Simulation summary

Calculations on Mn5Ir4 in I4/mmm (at 3 GPa) with PBEsol (remark: not the ground state; doubtful) yield a change in cell volume of -1.333 %.